- Ni3Pt2 [I4/mmm, tetragonal]: DFT-r2SCAN Ni 3d PDOS at E_F (states/eV/Ni atom) 1.19, Pt 5d PDOS at E_F (states/eV/Pt atom) 0.66
- InNi2Si4Y4 [C2/m, monoclinic]: DFT-r2SCAN Y 4d PDOS at E_F (states/eV/Y atom) 0.38, Ni 3d PDOS at E_F (states/eV/Ni atom) 0.36, In 5s PDOS at E_F (states/eV/In atom) 0.013, In 5p PDOS at E_F (states/eV/In atom) 0.17, Si 3p PDOS at E_F (states/eV/Si atom) 0.16
- As2CaFe2 [I4/mmm, tetragonal]: DFT-r2SCAN Ca 3d PDOS at E_F (states/eV/Ca atom) 0.062, Fe 3d PDOS at E_F (states/eV/Fe atom) 0.16, As 4s PDOS at E_F (states/eV/As atom) 0.006, As 4p PDOS at E_F (states/eV/As atom) 0.044
- MgZn6Zr2 [P6/mmm, hexagonal]: DFT-r2SCAN Zr 4d PDOS at E_F (states/eV/Zr atom) 0.92, Zn 3d PDOS at E_F (states/eV/Zn atom) 0.012
- Ir6MgSc5 [Immm, orthorhombic]: DFT-r2SCAN Sc 3d PDOS at E_F (states/eV/Sc atom) 0.22, Ir 5d PDOS at E_F (states/eV/Ir atom) 0.14
- Ba2Bi4Mg3 [Cmce, orthorhombic]: r2SCAN+rVV10 Ba 5d PDOS at E_F (states/eV/Ba atom) 0.13, Bi 6s PDOS at E_F (states/eV/Bi atom) 0.011, Bi 6p PDOS at E_F (states/eV/Bi atom) 0.43
- Nb3Mn2Ga3 [Immm]: DFT-r2SCAN Nb 4d PDOS at E_F (states/eV/Nb atom) 0.68, Mn 3d PDOS at E_F (states/eV/Mn atom) 0.61, Ga 4s PDOS at E_F (states/eV/Ga atom) 0.024, Ga 4p PDOS at E_F (states/eV/Ga atom) 0.17
- Fe2NdSi2 [I4/mmm, tetragonal]: DFT-r2SCAN Nd 5d PDOS at E_F (states/eV/Nd atom) 0.31, Fe 3d PDOS at E_F (states/eV/Fe atom) 0.34, Si 3p PDOS at E_F (states/eV/Si atom) 0.14
- Ni2Sc2Si [Immm, orthorhombic]: DFT-r2SCAN Sc 3d PDOS at E_F (states/eV/Sc atom) 1.01, Ni 3d PDOS at E_F (states/eV/Ni atom) 0.34, Si 3p PDOS at E_F (states/eV/Si atom) 0.33
- Ga9Sc2Y [P4/mmm, tetragonal]: DFT-r2SCAN Y 4d PDOS at E_F (states/eV/Y atom) 0.43, Sc 3d PDOS at E_F (states/eV/Sc atom) 0.55, Ga 4s PDOS at E_F (states/eV/Ga atom) 0.12, Ga 4p PDOS at E_F (states/eV/Ga atom) 0.24
- Nb2Mn3Fe [P63/mmc]: DFT-r2SCAN Nb 4d PDOS at E_F (states/eV/Nb atom) 0.73, Mn 3d PDOS at E_F (states/eV/Mn atom) 0.61, Fe 3d PDOS at E_F (states/eV/Fe atom) 0.71
- Cr2PtRh6 [C2/m, monoclinic]: DFT-r2SCAN Cr 3d PDOS at E_F (states/eV/Cr atom) 0.94, Rh 4d PDOS at E_F (states/eV/Rh atom) 1.02, Pt 5d PDOS at E_F (states/eV/Pt atom) 0.84
- Cu8YZn4 [I4/mmm, tetragonal]: DFT-r2SCAN Y 4d PDOS at E_F (states/eV/Y atom) 0.94, Cu 3d PDOS at E_F (states/eV/Cu atom) 0.086, Zn 3d PDOS at E_F (states/eV/Zn atom) 0.010
- Y3ZrZn2 [P4/mmm]: DFT-r2SCAN Y 4d PDOS at E_F (states/eV/Y atom) 1.04, Zr 4d PDOS at E_F (states/eV/Zr atom) 0.93, Zn 3d PDOS at E_F (states/eV/Zn atom) 0.019
- Ca2Ir3InGa4 [P-4m2]: DFT-r2SCAN Ca 3d PDOS at E_F (states/eV/Ca atom) 0.25, Ir 5d PDOS at E_F (states/eV/Ir atom) 0.48, In 5s PDOS at E_F (states/eV/In atom) 0.044, In 5p PDOS at E_F (states/eV/In atom) 0.25, Ga 4s PDOS at E_F (states/eV/Ga atom) 0.047, Ga 4p PDOS at E_F (states/eV/Ga atom) 0.32
- ThCr2Si2-type HoIr2Si2: DFT-r2SCAN Ho 5d PDOS at E_F (states/eV/Ho atom) 0.55, Ir 5d PDOS at E_F (states/eV/Ir atom) 0.30, Si 3p PDOS at E_F (states/eV/Si atom) 0.19